{"compound": "PdPtSn4", "space_group": "P4/mmm", "method": "DFT-PBEsol", "unit cell volume [Å³]": 134.5, "number of atoms in the cell": 6}
{"compound": "BaZrN2", "space_group": "P4/nmm", "method": "r2SCAN+rVV10", "cell volume (8 atoms) [Å³]": 144.6}
{"compound": "CsCl-type AgLi", "method": "DFT-r2SCAN", "unit cell volume [Å³]": 31.08, "number of formula units Z": 1}
{"compound": "La3O8", "space_group": "P-31m", "method": "DFT-PBEsol", "unit cell volume [Å³]": 183.3, "number of formula units Z": 1}
{"compound": "Co2Pt3Si10", "space_group": "I4/mmm", "method": "SevenNet-l3i5 (machine-learned potential)", "unit cell volume (Z = 2) [Å³]": 437.8, "volume per atom [Å³]": 14.59}
{"compound": "simple cubic bismuth", "method": "DFT-PBEsol", "conventional cell volume [Å³]": 33.44, "number of atoms in the cell": 1, "volume per atom [Å³]": 33.44}
{"compound": "Au3In3PdSn3", "space_group": "P3m1", "method": "DFT-r2SCAN", "volume of the unit cell (Z = 1) [Å³]": 229.4}
{"compound": "Lu6TeO12", "space_group": "R-3", "method": "r2SCAN+D3(BJ)", "unit cell volume (hexagonal axes, 57 atoms) [Å³]": 729.8, "volume per atom [Å³]": 12.80}
{"compound": "KSb4O6Br", "space_group": "P6/mmm", "method": "r2SCAN+rVV10", "unit-cell volume [Å³]": 261.2, "number of formula units Z": 1}
{"compound": "Al4S8Te", "space_group": "F-43m", "method": "DFT-r2SCAN", "volume of the unit cell [Å³]": 1065, "number of formula units Z": 4}
{"compound": "O19Pb4Ta6", "space_group": "I23", "method": "DFT-r2SCAN", "unit cell volume (Z = 2) [Å³]": 855.5}
{"compound": "AlCrNiTi", "space_group": "F-43m", "method": "DFT-r2SCAN", "unit cell volume [Å³]": 224.0, "number of atoms in the cell": 16, "volume per atom [Å³]": 14.00}